Crystal  Symmetry  System  Theory  Remark  Result
ZrAu₂  I4/mmm  on the lattice of NbAu2  DFT-PBEsol  -  DOS within ~0.2 eV of EF 0.723 states/eV per atom; Fermi velocity averaged over the Fermi surface 6.219 10⁵ m/s
RuRh₈  -  (100) slab, about 8 Å thick ({110} on the underlying cubic axes), with Co for the outermost Rh  DFT-r2SCAN  doubtful  DOS within ~0.2 eV of EF 1.141 states/eV per atom
ordered Zr₀.₇₅Ti₀.₂₅As  P3m1  at 2.5 GPa  HSE12  -  DOS within ~0.2 eV of EF 0.247 states/eV per atom
Zn₄Al  -  (10-11) slab, about 10 Å thick ({733} on the underlying cubic axes), with Li for the outermost Zn  DFT-PBEsol  doubtful  DOS within ~0.2 eV of EF 0.373 states/eV per atom